First-principles data

At the r2SCAN+rVV10 level, orthorhombic ZnMg<sub>4</sub>Se<sub>5</sub> (space group #36) shows a net magnetic moment of 0.00 μB per formula unit.
At the r2SCAN level, tetragonal Cu<sub>3</sub>SbTe<sub>4</sub> (space group #121) shows a magnetic moment per formula unit of 0.00 μB.
According to rev-vdW-DF2, orthorhombic InBa (space group #63) has a total magnetic moment of 0.00 μB/formula unit.
According to r2SCAN, triclinic Al<sub>22</sub>GdO<sub>34</sub> (space group #2) has a magnetic moment of 0.00 μB per formula unit.
At the r2SCAN+rVV10 level, NaLiBiSb (space group P212121) shows a total magnetic moment of 0.00 μB per formula unit.
At the r2SCAN level, MgTi2V (space group P4/mmm) shows a magnetic moment per formula unit of 1.14 μB.
At the r2SCAN+rVV10 level, triclinic Al<sub>2</sub>Be<sub>3</sub>Na<sub>2</sub>F<sub>14</sub> (space group #2) shows a magnetic moment per formula unit of 0.00 μB.
At the PBEsol level, trigonal SnTi (space group #164) (remark: another spin order may be lower) shows a net moment per formula unit of 1.00 μB.
At the r2SCAN level, tetragonal Zn<sub>3</sub>Ni<sub>4</sub>Fe (space group #123) (remark: other calculations of this phase find no net moment) shows a magnetic moment of 3.82 μB per formula unit.
According to HSE06, LiMnAsO4 (space group Pnma) (remark: not the ground state) has a total spin moment of 5.00 μB per formula unit.
According to r2SCAN, hexagonal BaLiSb (space group #194) has a net moment per formula unit of 0.00 μB.
At the r2SCAN level, cubic CoCs<sub>2</sub>F<sub>6</sub> (space group #225) shows a magnetic moment of 1.00 μB/formula unit.
At the HSE06 level, rhombohedral Ni<sub>3</sub>O<sub>8</sub> (space group #148) shows a magnetic moment per formula unit of 4.00 μB.
At the r2SCAN level, cubic Ir<sub>2</sub>CdSe<sub>4</sub> (space group #227) shows a total spin moment of 0.00 μB/formula unit.
At the r2SCAN level, hexagonal BiSnZnY<sub>2</sub> (space group #194) shows a total magnetic moment per formula unit of 0.00 μB.
At the r2SCAN level, AgCu2S2 (space group P-421m) shows a total spin moment of 0.00 μB/formula unit.
According to r2SCAN, orthorhombic VTi<sub>3</sub>C<sub>3</sub> (space group #63) has a total magnetic moment of 0.00 μB per formula unit.
According to HSE06, double perovskite NbLa<sub>2</sub>LiO<sub>6</sub> has a total magnetic moment of 0.00 μB/formula unit.
At the r2SCAN+rVV10 level, orthorhombic MoNbTe<sub>3</sub>I (space group #59) shows a magnetic moment of 0.00 μB/formula unit.
At the r2SCAN+rVV10 level, Li5Ga2C12 (space group P-3m1) shows a total spin moment per formula unit of 0.00 μB.
At the r2SCAN level, orthorhombic BiFe<sub>2</sub>SbO<sub>8</sub> (space group #71) shows a net magnetic moment of 0.00 μB/formula unit.
According to PBEsol, tetragonal FeSc<sub>5</sub>Ge<sub>2</sub> (space group #140) (remark: the magnetic order is undecided) has a magnetic moment per formula unit of 0.09 μB.
At the r2SCAN level, ErMoO4Cl (space group C2/m) (remark: 4f moments left out) shows a total spin moment of 0.00 μB per formula unit.
According to r2SCAN+U+rVV10, Na2PbNiCl6 (space group R3) has a total magnetic moment per formula unit of 0.00 μ_B.
At the r2SCANh level, tetragonal VPdCuO<sub>6</sub> (space group #113) shows a magnetic moment of 0.00 μB/formula unit.
According to r2SCAN, hexagonal PtPaSi (space group #194) has a total magnetic moment per formula unit of 0.00 μ_B.
According to r2SCAN+rVV10, monoclinic Ag<sub>3</sub>TlTe<sub>2</sub> (space group #12) has a net moment per formula unit of 0.00 μB.
At the r2SCAN level, Mg3Ir3Ga2 (space group R3m) shows a total spin moment per formula unit of 0.00 μB.
According to r2SCAN+rVV10, Pd6CoAl2 (space group Fmmm) (remark: another spin order may be lower) has a total magnetic moment per formula unit of 2.57 μ_B.
According to HSE06+D3(BJ), monoclinic Ni<sub>2</sub>VTe<sub>6</sub> (space group #12) (remark: another spin order may be lower) has a net moment per formula unit of 1.82 μB.
At the r2SCAN+U level, orthorhombic FeLi<sub>2</sub>O<sub>3</sub> (space group #43) shows a net moment of 0.00 μB/formula unit.
According to PBEsol, Ta4VCrFe2 (space group P4/mmm) has a total spin moment of 0.18 μB/formula unit.